Simulation summary

Q: What does r²SCAN give for Hf3TiCN3 [I4mm]?
A: The cell volume is 182.2 Å³ and the number of atoms in the cell is 16.

Task: estimate the revTPSS result for YNiGe3 [Cmmm].
Answer: cell volume V 351.0 Å³ and number of atoms in the cell 20

Q: What does GGA-PBEsol give for KHSe [Cc]?
A: The conventional cell volume (Z = 4) is 408.7 Å³ and the volume per atom is 34.06 Å³.

Q: What does r²SCAN give for Zr3Rh2Ga4 [P-6]?
A: The unit cell volume is 154.8 Å³ and the number of formula units Z is 1.

Task: estimate the PET-MAD-S 1.6 (machine-learned potential) result for Ag4Cu [C2/c].
Answer: unit cell volume 325.6 Å³, number of atoms in the cell 20 and volume per atom 16.28 Å³

Task: estimate the r²SCAN+D3(BJ) result for C5H9NO6S [P-1].
Answer: conventional cell volume (44 atoms) 415.5 Å³

Task: estimate the r²SCAN result for FeTe2 [Pa-3].
Answer: volume of the unit cell (12 atoms) 296.4 Å³ and volume per atom 24.70 Å³

Q: What does r²SCAN-L give for CuCNS [P63mc]?
A: The unit cell volume is 136.9 Å³ and the number of formula units Z is 2.

Q: What does HSE give for Al6C3N2 [R-3m]?
A: The unit-cell volume (hexagonal axes, Z = 3) is 356.1 Å³.

Q: What does r²SCAN give for Li2Ti2VN5 [C2/c]?
A: The unit cell volume is 860.0 Å³, the number of atoms in the cell is 80 and the volume per atom is 10.75 Å³.

Task: estimate the MACE-MPA-0 (machine-learned potential) result for A15 tantalum.
Answer: unit cell volume 149.5 Å³, number of atoms in the cell 8 and volume per atom 18.68 Å³

Task: estimate the r²SCAN result for IrPt [R-3m].
Answer: unit cell volume (hexagonal axes) 88.73 Å³, number of atoms in the cell 6 and volume per atom 14.79 Å³